DFT results

SnSiC₂ [P3m1] by DFT-PBE => unit cell volume 107.0 Å³, number of atoms in the cell 8, volume per atom 13.38 Å³
Ca₃SiO [Imma] by DFT-PBEsol => unit cell volume (20 atoms) 406.5 Å³
Nb₃SnGe₅ [C2] by DFT-r2SCAN => unit cell volume (18 atoms) 305.3 Å³, volume per atom 16.96 Å³
gallium(III) sulfide (Ga₂S₃) [C2/m] by DFT-r2SCAN => unit cell volume (Z = 4) 389.5 Å³